Calculated properties

| formula | symmetry | theory | result |
|---|---|---|---|
| Rb2PdCuCl6 | Fm-3m | PBEsol | cell volume V (40 atoms) 907.1 Å³ |
| CaBeSi2As4 | I-4 | r2SCAN+rVV10 | unit cell volume (Z = 2) 362.5 Å³ |
| monoclinic Ge<sub>2</sub>STe<sub>3</sub> | Cm, No. 8 | r2SCAN+D3(BJ) | unit cell volume (12 atoms) 404.8 Å³; volume per atom 33.73 Å³ |
| orthorhombic Zn<sub>2</sub>MgTe<sub>3</sub> | Imm2, No. 44 | PBE+D3 | volume of the conventional unit cell (Z = 2) 362.2 Å³ |